Simulation summary

With HSE06, we obtain for an Ag_i center in a-TiO2 (remark: this method missed its lab check; a learned potential made the glass) a standard deviation over sites of the vertical charge transition level above the VBM, charge +2 to +1 of 0.19 eV and a standard deviation over sites of the vertical charge transition level above the VBM, charge +1 to +2 of 0.17 eV.
Calculations on an Yb_Si center in a-Si3N4 with HSE06 (remark: this method missed its lab check in oxides; a learned potential made the glass; only 2 of 6 sites gave a value) yield a standard deviation over sites of the vertical charge transition level above the VBM, charge -1 to 0 of 0.15 eV.
With HSE06, we obtain for a Cu_i center in a-AlN (remark: this method missed its lab check in oxides; a learned potential made the glass) a standard deviation over sites of the vertical charge transition level above the VBM, charge +2 to +1 of 0.48 eV, a standard deviation over sites of the vertical charge transition level above the VBM, charge 0 to +1 of 0.65 eV and a standard deviation over sites of the vertical charge transition level above the VBM, charge -1 to 0 of 0.50 eV.
With HSE06, we obtain for a Cl_i center in a-ZrSiO4 (remark: this method missed its lab check; a learned potential made the glass; only 3 of 6 sites gave a value) a standard deviation over sites of the vertical charge transition level above the VBM, charge +1 to 0 of 0.10 eV and a standard deviation over sites of the vertical charge transition level above the VBM, charge -1 to 0 of 0.17 eV.
Calculations on a Se_Ga center in a-InGaZnO4 with HSE06 (remark: this method missed its lab check; a learned potential made the glass) yield a standard deviation over sites of the vertical charge transition level above the VBM, charge +2 to +1 of 0.19 eV and a standard deviation over sites of the vertical charge transition level above the VBM, charge 0 to +1 of 0.20 eV.
With HSE06, we obtain for a P_Al center in a-LaAlO3 (remark: this method missed its lab check; a learned potential made the glass) a standard deviation over sites of the vertical charge transition level above the VBM, charge 0 to +1 of 0.15 eV and a standard deviation over sites of the vertical charge transition level above the VBM, charge -1 to 0 of 1.25 eV.
With HSE06, we obtain for a Zr_Hf center in a-Hf2Si2N2O5 (remark: this method missed its lab check in oxides; a learned potential made the glass; only 2 of 6 sites gave a value) a standard deviation over sites of the vertical charge transition level above the VBM, charge +1 to 0 of 0.12 eV.
With HSE06, we obtain for Ir on Hf's site in amorphous HfO2 (remark: this method missed its lab check; a learned potential made the glass) a standard deviation over sites of the vertical charge transition level above the VBM, charge -2 to -3 of 0.60 eV and a standard deviation over sites of the vertical charge transition level above the VBM, charge -3 to -2 of 0.39 eV.
With HSE06, we obtain for Ga on Al's site in amorphous Al2O3 (remark: this method missed its lab check; a learned potential made the glass; often inside a band) a standard deviation over sites of the vertical charge transition level above the VBM, charge -1 to -2 of 0.28 eV.
Calculations on Zn on Ge's site in amorphous GeO2 with HSE06 (remark: this method missed its lab check; a learned potential made the glass) yield a standard deviation over sites of the vertical charge transition level above the VBM, charge -1 to -2 of 0.35 eV and a standard deviation over sites of the vertical charge transition level above the VBM, charge -2 to -1 of 0.41 eV.
With HSE06, we obtain for Ru on Al's site in amorphous HfAl2O5 (remark: this method missed its lab check; a learned potential made the glass) a standard deviation over sites of the vertical charge transition level above the VBM, charge +3 to +2 of 0.65 eV, a standard deviation over sites of the vertical charge transition level above the VBM, charge +2 to +1 of 0.38 eV, a standard deviation over sites of the vertical charge transition level above the VBM, charge +1 to +2 of 0.45 eV, a standard deviation over sites of the vertical charge transition level above the VBM, charge +1 to 0 of 0.57 eV, a standard deviation over sites of the vertical charge transition level above the VBM, charge 0 to +1 of 0.52 eV and a standard deviation over sites of the vertical charge transition level above the VBM, charge 0 to -1 of 0.56 eV.
With HSE06, we obtain for a Ni_i center in a-Nb2O5 (remark: this method missed its lab check; a learned potential made the glass) a standard deviation over sites of the vertical charge transition level above the VBM, charge +3 to +2 of 0.27 eV and a standard deviation over sites of the vertical charge transition level above the VBM, charge +1 to +2 of 0.22 eV.